Simulation summary

r2SCAN+rVV10 predicts that TiSb3S8 in R-3m (at 300 K) has a cubic-to-harmonic force ratio in percent at classical thermal displacements of 17, a four-phonon percentage of the total scattering rate of heat-carrying phonons of 6 and a tunnelling contribution as a percentage of thermal conductivity of 5. DFT (r2SCAN) predicts that triclinic TiMg4N4 in P-1, triclinic (absolute temperature 300 K) has a cubic-to-harmonic force ratio in percent at classical thermal displacements of 14, a four-phonon percentage of the total scattering rate of heat-carrying phonons of 4 and a tunnelling contribution as a percentage of thermal conductivity of 5. DFT (r2SCAN) predicts that cobaltite (cobalt sulfarsenide) (absolute temperature 300 K) has a cubic-to-harmonic force ratio in percent at classical thermal displacements of 11, a four-phonon percentage of the total scattering rate of heat-carrying phonons of 3 and a tunnelling contribution as a percentage of thermal conductivity of 0.00. r2SCAN+rVV10 predicts that hexagonal indium monosulfide in P6_3/mmc, hexagonal (absolute temperature 600 K) has a cubic-to-harmonic force ratio in percent at classical thermal displacements of 26, a four-phonon percentage of the total scattering rate of heat-carrying phonons of 24 and a tunnelling contribution as a percentage of thermal conductivity of 1. r2SCAN+rVV10 predicts that hexagonal ordered W0.75Mo0.25Te0.5Se1.5 in P-6m2, hexagonal (absolute temperature 300 K) has a cubic-to-harmonic force ratio in percent at classical thermal displacements of 12, a four-phonon percentage of the total scattering rate of heat-carrying phonons of 2 and a tunnelling contribution as a percentage of thermal conductivity of 0.00. r2SCAN+rVV10 gives Pd(SO4)2 in C2/m (at 300 K) a cubic-to-harmonic force ratio in percent at classical thermal displacements of 13. DFT (r2SCAN) gives monoclinic BaUO6PF in P2_1/c, monoclinic (absolute temperature 300 K) a cubic-to-harmonic force ratio in percent at classical thermal displacements of 15, a four-phonon percentage of the total scattering rate of heat-carrying phonons of 22 and a tunnelling contribution as a percentage of thermal conductivity of 36. r2SCAN+U predicts that cubic magnesium cobaltite in Fd-3m, cubic (absolute temperature 300 K) has a cubic-to-harmonic force ratio in percent at classical thermal displacements of 13, a four-phonon percentage of the total scattering rate of heat-carrying phonons of 2 and a tunnelling contribution as a percentage of thermal conductivity of 2. DFT (r2SCAN) predicts that TlTi2(PO4)3 in R-3c (at 300 K) has a cubic-to-harmonic force ratio in percent at classical thermal displacements of 13. DFT (r2SCAN) predicts that Ba2AlRuO6 in Fm-3m (at 300 K) has a cubic-to-harmonic force ratio in percent at classical thermal displacements of 16, a four-phonon percentage of the total scattering rate of heat-carrying phonons of 5 and a tunnelling contribution as a percentage of thermal conductivity of 5. DFT (r2SCAN) predicts that monoclinic barium metatantalate in C2/m, monoclinic (absolute temperature 300 K) has a cubic-to-harmonic force ratio in percent at classical thermal displacements of 15, a four-phonon percentage of the total scattering rate of heat-carrying phonons of 9 and a tunnelling contribution as a percentage of thermal conductivity of 4. DFT (r2SCAN) gives CaSc2O4 in Fd-3m (at 600 K) a cubic-to-harmonic force ratio in percent at classical thermal displacements of 21, a four-phonon percentage of the total scattering rate of heat-carrying phonons of 6 and a tunnelling contribution as a percentage of thermal conductivity of 13. DFT (r2SCAN) predicts that rhombohedral ZnMg2TeO6 in R3, rhombohedral (absolute temperature 600 K) has a cubic-to-harmonic force ratio in percent at classical thermal displacements of 19, a four-phonon percentage of the total scattering rate of heat-carrying phonons of 17 and a tunnelling contribution as a percentage of thermal conductivity of 14. r2SCAN+U predicts that triclinic MnPrGeO5 in P-1, triclinic (absolute temperature 300 K) has a cubic-to-harmonic force ratio in percent at classical thermal displacements of 15, a four-phonon percentage of the total scattering rate of heat-carrying phonons of 5 and a tunnelling contribution as a percentage of thermal conductivity of 7. DFT (r2SCAN) predicts that triclinic Ba2PN3 in P-1, triclinic (absolute temperature 300 K) has a cubic-to-harmonic force ratio in percent at classical thermal displacements of 15, a four-phonon percentage of the total scattering rate of heat-carrying phonons of 13 and a tunnelling contribution as a percentage of thermal conductivity of 11. DFT (r2SCAN) predicts that monoclinic ScSe2 in C2/m, monoclinic (absolute temperature 300 K) has a cubic-to-harmonic force ratio in percent at classical thermal displacements of 20, a four-phonon percentage of the total scattering rate of heat-carrying phonons of 8 and a tunnelling contribution as a percentage of thermal conductivity of 2. DFT (r2SCAN) gives trigonal ordered CuIn0.5Ga0.5O2 in P-3m1, trigonal (absolute temperature 600 K) a cubic-to-harmonic force ratio in percent at classical thermal displacements of 26, a four-phonon percentage of the total scattering rate of heat-carrying phonons of 17 and a tunnelling contribution as a percentage of thermal conductivity of 6. DFT (r2SCAN) predicts that orthorhombic Cr2CoSeS3 in Imm2, orthorhombic (absolute temperature 300 K) has a cubic-to-harmonic force ratio in percent at classical thermal displacements of 17, a four-phonon percentage of the total scattering rate of heat-carrying phonons of 4 and a tunnelling contribution as a percentage of thermal conductivity of 1. DFT (r2SCAN) predicts that Ba2MgB6O12 in R-3 (at 600 K) has a cubic-to-harmonic force ratio in percent at classical thermal displacements of 19. DFT (r2SCAN) predicts that hexagonal GaMnCe3S7 in P6_3, hexagonal (absolute temperature 600 K) has a cubic-to-harmonic force ratio in percent at classical thermal displacements of 26, a four-phonon percentage of the total scattering rate of heat-carrying phonons of 9 and a tunnelling contribution as a percentage of thermal conductivity of 28. r2SCAN+U predicts that Cr2TeO6 in P42/mnm (at 600 K) has a cubic-to-harmonic force ratio in percent at classical thermal displacements of 18, a four-phonon percentage of the total scattering rate of heat-carrying phonons of 6 and a tunnelling contribution as a percentage of thermal conductivity of 3. DFT (r2SCAN) gives hexagonal Ga2P3O9F3 in P6_3/m, hexagonal (absolute temperature 300 K) a cubic-to-harmonic force ratio in percent at classical thermal displacements of 13. DFT (r2SCAN) predicts that orthorhombic W2O11P2 in Pnma, orthorhombic (absolute temperature 300 K) has a cubic-to-harmonic force ratio in percent at classical thermal displacements of 13, a four-phonon percentage of the total scattering rate of heat-carrying phonons of 20 and a tunnelling contribution as a percentage of thermal conductivity of 15. DFT (r2SCAN) gives rhombohedral HgSrO2 in R-3m, rhombohedral (absolute temperature 600 K) a cubic-to-harmonic force ratio in percent at classical thermal displacements of 28, a four-phonon percentage of the total scattering rate of heat-carrying phonons of 15 and a tunnelling contribution as a percentage of thermal conductivity of 3. DFT (r2SCAN) gives cubic Al5Bi3S12 in Ia-3d, cubic (absolute temperature 300 K) a cubic-to-harmonic force ratio in percent at classical thermal displacements of 17, a four-phonon percentage of the total scattering rate of heat-carrying phonons of 11 and a tunnelling contribution as a percentage of thermal conductivity of 68. DFT (r2SCAN) gives Ba3LaIrO6 in R-3c (at 600 K) a cubic-to-harmonic force ratio in percent at classical thermal displacements of 24, a four-phonon percentage of the total scattering rate of heat-carrying phonons of 8 and a tunnelling contribution as a percentage of thermal conductivity of 21. DFT (r2SCAN) predicts that CaSnRuO6 in P-31c (at 300 K) has a cubic-to-harmonic force ratio in percent at classical thermal displacements of 17, a four-phonon percentage of the total scattering rate of heat-carrying phonons of 5 and a tunnelling contribution as a percentage of thermal conductivity of 8. r2SCAN+U+rVV10 predicts that monoclinic titanium trichloride in C2/c, monoclinic (absolute temperature 300 K) has a cubic-to-harmonic force ratio in percent at classical thermal displacements of 20, a four-phonon percentage of the total scattering rate of heat-carrying phonons of 13 and a tunnelling contribution as a percentage of thermal conductivity of 7. DFT (r2SCAN) gives monoclinic SrP2 in P2_1/c, monoclinic (absolute temperature 300 K) a cubic-to-harmonic force ratio in percent at classical thermal displacements of 21, a four-phonon percentage of the total scattering rate of heat-carrying phonons of 5 and a tunnelling contribution as a percentage of thermal conductivity of 11. DFT (r2SCAN) predicts that ThWO4(TeO3) in P21/c (at 300 K) has a cubic-to-harmonic force ratio in percent at classical thermal displacements of 13, a four-phonon percentage of the total scattering rate of heat-carrying phonons of 9 and a tunnelling contribution as a percentage of thermal conductivity of 24. r2SCAN+U gives triclinic AgCrP2O8 in P-1, triclinic (absolute temperature 300 K) a cubic-to-harmonic force ratio in percent at classical thermal displacements of 15, a four-phonon percentage of the total scattering rate of heat-carrying phonons of 10 and a tunnelling contribution as a percentage of thermal conductivity of 5. DFT (r2SCAN) gives FeCr2SeS3 in Cm (at 300 K) a cubic-to-harmonic force ratio in percent at classical thermal displacements of 17, a four-phonon percentage of the total scattering rate of heat-carrying phonons of 11 and a tunnelling contribution as a percentage of thermal conductivity of 5.